At the PBE+U level, AgCoMnO₄ (Pnma) shows a conventional cell volume (Z = 4) of 336.3 Å³.
At the DFT-LDA level, ordered Mg₀.₇₅Zn₁.₂₅Ge (P4̄3m) shows a conventional cell volume (12 atoms) of 217.7 Å³ and a volume per atom of 18.14 Å³.
According to SCAN, LiLuNiSi (F4̄3m) has a conventional cell volume of 223.5 Å³, a number of atoms in the cell of 16 and a volume per atom of 13.97 Å³.
At the GGA-PBEsol level, InGa₆P₃As₄ (R3m) shows a conventional cell volume (hexagonal axes) of 936.3 Å³ and a number of formula units Z of 3.
At the r²SCAN+rVV10 level, stannite Ag₂CdGeSe₄ shows a conventional cell volume of 415.8 Å³ and a number of formula units Z of 2.
According to r2SCAN meta-GGA, YAg₆Sn₆ (Immm) has a conventional cell volume of 573.6 Å³ and a number of formula units Z of 2.
According to DFT-LDA, RbTlO (R3m) has a conventional cell volume (hexagonal axes) of 204.9 Å³ and a number of formula units Z of 3.
According to PET-OMAD-S (machine-learned potential), WTi₄ (C2/m) has a conventional cell volume (10 atoms) of 161.8 Å³.
At the PET-OMat-S (machine-learned potential) level, tetragonal Zr₂Fe shows a conventional cell volume of 224.7 Å³ and a number of formula units Z of 4.
According to r2SCAN meta-GGA, RuWN₂ (R3̄m) has a conventional cell volume (hexagonal axes, Z = 3) of 119.9 Å³.
According to RPBE, TiTaRuAl (Pmmm) (remark: doubtful: it relaxed to a cell whose proportions differ from the given one's by over 8%) has a conventional cell volume (4 atoms) of 64.23 Å³.
At the DFT-LDA level, CsAuZn2 (R-3m) shows a conventional cell volume (hexagonal axes, 12 atoms) of 320.3 Å³.
At the r2SCAN meta-GGA level, Li2BeSiS4 (I-4) shows a conventional cell volume (Z = 2) of 284.8 Å³.
According to r²SCAN+rVV10, AlCrO₄F (P2₁2₁2₁) has a conventional cell volume of 364.8 Å³, a number of atoms in the cell of 28 and a volume per atom of 13.03 Å³.
At the r²SCAN+U level, LiMnVCl₆ (Pnn2) shows a conventional cell volume of 382.7 Å³ and a number of atoms in the cell of 18.
According to GGA-PBEsol, HfTi₃O₈ (Pm) has a conventional cell volume of 208.9 Å³, a number of formula units Z of 1 and a volume per atom of 17.41 Å³.